{"compound": "Sc3RhCo2Ge3", "space_group": "Amm2, orthorhombic", "system": "(010) slab, 22.1 Å thin film", "method": "DFT-HSE06", "work function φ [eV]": 3.45}
{"compound": "IGZO", "space_group": "R3m, rhombohedral", "method": "DFT-PBEsol", "lowest zone-center optical phonon frequency (negative if imaginary) [1/cm]": 87.82, "average lattice thermal conductivity at 300 K [W/(m·K)]": 21.67, "lattice thermal conductivity perpendicular to the c axis at 300 K [W/(m·K)]": 23.84, "κL along the c axis at 300 K [W/(m·K)]": 17.34, "average lattice thermal conductivity of the isotopically pure crystal at 300 K [W/(m·K)]": 22.13}
{"compound": "HfZr2TaN", "space_group": "P4/mmm, tetragonal", "method": "DFT-r2SCAN", "volume-specific absorption cross-section σ_abs/V of a small sphere in H₂O (400–700 nm) [μm²/μm³]": 15, "volume-specific absorption cross-section σ_abs/V of a small sphere in H₂O (700–1350 nm) [μm²/μm³]": 4.5}
{"compound": "Pd6In3Mg2Ga", "space_group": "Cmmm", "method": "DFT-PBEsol", "ΔEf [eV/atom]": -0.62}
{"compound": "Hg2ZnS3", "space_group": "Cmc21", "system": "(100) surface, 6.0 Å film", "method": "DFT-HSE06", "surface EA [eV]": 3.89}
{"compound": "Ag4TeO5", "space_group": "I4/m, tetragonal", "method": "DFT-r2SCAN", "ΔEf [eV/atom]": -0.53}
{"compound": "Zr2NbTe6", "space_group": "C2/m", "method": "r²SCAN+rVV10", "V/N [Å³/atom]": 30.4}
{"compound": "BaZnGe2O6", "space_group": "R-3", "method": "DFT-HSE06", "crystallographic density Dx [g/cm3]": 5.231, "average nearest-neighbour interatomic distance [Å]": 1.978, "cell parameter a [Å]": 5.056, "lattice parameter c [Å]": 19.10, "average distance from the Ba site to its 6 nearest neighbors [Å]": 2.685}
{"compound": "Sc13In2", "space_group": "P-1, triclinic", "method": "DFT-r2SCAN", "number of electrons in occupied 3d states per Sc atom": 1.8, "occupied Sc 3d band center relative to the Fermi level [eV]": -0.90, "number of electrons in occupied 5s states per In atom": 1.3, "occupied In 5s band center relative to the Fermi level [eV]": -5.87, "number of electrons in occupied 5p states per In atom": 2.9, "occupied In 5p band center relative to the Fermi level [eV]": -1.97}
{"compound": "HfRuPtAl", "space_group": "I-4m2, tetragonal", "method": "DFT-r2SCAN", "Vzz(Al) [×10²¹ V/m²]": 0.31, "electric field gradient asymmetry η at the aluminum nucleus": 0.00, "magnitude of CQ(Al) [MHz]": 1.08, "highest pure quadrupole resonance frequency of aluminum [MHz]": 0.325}
{"compound": "Ti2Pd8As", "space_group": "Immm, orthorhombic", "method": "DFT-r2SCAN", "magnitude of CQ(As) [MHz]": 70.1, "highest pure quadrupole resonance frequency of arsenic [MHz]": 37.9}
{"compound": "M-type LuTaO4", "space_group": "C2/c", "system": "O 1s core level, reference: IrO2, in space group 136", "method": "DFT-r2SCAN", "core-electron binding energy (CEBE) measured from the VB top [eV]": 528.02, "binding energy shift ΔEB [eV]": -1.98, "initial-state contribution to the core-level shift [eV]": -3.59, "core-hole screening contribution to the binding energy shift [eV]": 1.61}
{"compound": "SnTaNbO6", "space_group": "P-31c, trigonal", "method": "DFT-r2SCAN", "computed minimum direct band gap with spin-orbit coupling [eV]": 2.00}
{"compound": "zirconium molybdate", "space_group": "C2/m, monoclinic", "system": "zirconium self-interstitial", "method": "r²SCAN+rVV10 with HSE06 band edges", "number of unpaired electrons (q = +4)": 0.00, "number of unpaired electrons (q = +3)": 1, "number of unpaired electrons (q = +2)": 0.00, "number of unpaired electrons (q = +1)": 3}
{"compound": "Ca2OsO6", "space_group": "P42/mnm", "method": "DFT-HSE06", "computed Eg [eV]": 2.02}
{"compound": "Ti3In", "space_group": "Pm-3n, cubic", "method": "PBEsol+DMFT", "largest screened d-shell local moment in the paramagnetic phase [Bohr magnetons]": 0.272, "maximum instantaneous local moment of a d shell [Bohr magnetons]": 1.687, "quasiparticle mass enhancement": 1.306}
{"compound": "Sc9HfIn2", "space_group": "P4/mmm, tetragonal", "method": "DFT-r2SCAN", "modulus of rigidity [GPa]": 40.2, "Young's modulus of elasticity [GPa]": 100, "Poisson ratio": 0.24, "crystallographic density Dx [g/cm3]": 4.79, "B [GPa]": 64.9, "universal anisotropy index A^U": 1.1}
{"compound": "modderite (cobalt arsenide)", "method": "DFT-r2SCAN", "net magnetization [Bohr magnetons per atom]": 0.17}
{"compound": "ErMoO4F", "space_group": "P2_1/c, monoclinic", "system": "sulfur at the fluorine position, under the most favorable growth conditions for the defect", "method": "r²SCAN with HSE06 band edges", "remark": "further charges may be stable", "E_f(q = +3, EF = E_VBM) [eV]": -5.21, "E_f(q = +2, EF = E_VBM) [eV]": -2.81, "E_f(q = +1, EF = E_VBM) [eV]": -0.51, "E_f(q = 0, EF = E_VBM) [eV]": 2.62, "E_f(q = -1, EF = E_VBM) [eV]": 5.75}
{"compound": "W2Mn3Si", "space_group": "R-3m, rhombohedral", "method": "DFT-r2SCAN", "number of electrons in occupied 5d states per W atom": 5.0, "occupied W 5d band center relative to the Fermi level [eV]": -2.75, "number of electrons in occupied 3d states per Mn atom": 5.9, "occupied Mn 3d band center relative to the Fermi level [eV]": -2.25, "number of electrons in occupied 3p states per Si atom": 3.0, "occupied Si 3p band center relative to the Fermi level [eV]": -4.64}
{"compound": "PtTi3Se6", "space_group": "R-3", "method": "DFT-r2SCAN", "ρλ along the worst axis [×10⁻¹⁶ Ω m²]": 40.2}
{"compound": "P6_3/mmc MoS2 (0001)/F-43m InP (110), fit 3", "method": "r²SCAN+rVV10 with HSE06 band edges", "valence band offset Ev(MoS2) − Ev(InP) [eV]": -0.0745, "conduction band offset Ec(MoS2) − Ec(InP) [eV]": -0.0102}
{"compound": "Ba3Sc2H2O5", "space_group": "I4/mmm, tetragonal", "method": "DFT-r2SCAN", "electron effective mass for density of states calculations [m_0]": 6.8, "Nc at 300 K [cm⁻³]": 4.4e+20, "ΔE to next CB [eV]": 0.00, "hole effective mass [m_0]": 2.1, "mh* (DOS) [m_0]": 5.4, "effective density of states in the valence band at 300 K [cm⁻³]": 3.1e+20}
{"compound": "Cs2NaGaCl6", "space_group": "P-3m1, trigonal", "method": "r²SCAN+rVV10", "occupied Cl 3p band center relative to the valence band maximum [eV]": -1.16}